Calculated properties

MnCu₃Se₂S₂ in Cmm2, #35 by r²SCAN → DOS-weighted average phonon frequency ω_av 184 cm-1, Debye temperature Θ_D based on the mean phonon frequency ⟨ω⟩ 353 K, widest phononic band gap 50 cm-1, E_ZPE 34.2 meV/atom, specific isochoric heat capacity c_v at T = 298 K 0.394 kJ/(kg K)
Ba₅B₃O₉CN in C222₁, #20 by r²SCAN → Ba phonon band center 101 cm-1, B phonon band center 880 cm-1, C phonon band center 544 cm-1, O phonon band center 425 cm-1, N phonon band center 444 cm-1
NdNaS₂ in R3̄m, #166 by r²SCAN → Na phonon band center 141 cm-1, Nd phonon band center 111 cm-1, S phonon band center 213 cm-1
CoHfP in Pnma, #62 by r²SCAN → DOS-weighted average phonon frequency ω_av 234 cm-1, Debye temperature Θ_D based on the mean phonon frequency ⟨ω⟩ 449 K, widest phononic band gap 69 cm-1, E_ZPE 43.5 meV/atom, specific isochoric heat capacity c_v at T = 298 K 0.247 kJ/(kg K)
GaMgAgF₆ in P3̄1c, #163 by r²SCAN → Ag phonon band center 81 cm-1, Mg phonon band center 344 cm-1, Ga phonon band center 255 cm-1, F phonon band center 308 cm-1
SnZnCu₂SeS₃ in P1, #1 by r²SCAN → Cu phonon band center 114 cm-1, Zn phonon band center 144 cm-1, Sn phonon band center 140 cm-1, Se phonon band center 159 cm-1, S phonon band center 265 cm-1
ZnMnSi2O6 in C2/c by r2SCAN+U → Zn phonon band center 189 cm-1, Mn phonon band center 191 cm-1, Si phonon band center 588 cm-1, O phonon band center 506 cm-1
BiSr₄O₇ in P2₁, #4 by r²SCAN → Sr phonon band center 137 cm-1, Bi phonon band center 161 cm-1, O phonon band center 333 cm-1
ordered Mg₀.₅Hg₀.₅Te in I4̄2d, #122 by r2SCAN+rVV10 → Mg phonon band center 228 cm-1, Hg phonon band center 58 cm-1, Te phonon band center 101 cm-1
InGaF6 in R-3 by r²SCAN → In phonon band center 184 cm-1, Ga phonon band center 261 cm-1, F phonon band center 313 cm-1
SrAlGeH in P3m1 by r²SCAN → Sr phonon band center 109 cm-1, Al phonon band center 286 cm-1, Ge phonon band center 153 cm-1, H phonon band center 1000 cm-1
NbGaSr₂O₆ in I4/m, #87 by r²SCAN → Sr phonon band center 128 cm-1, Ga phonon band center 236 cm-1, Nb phonon band center 269 cm-1, O phonon band center 408 cm-1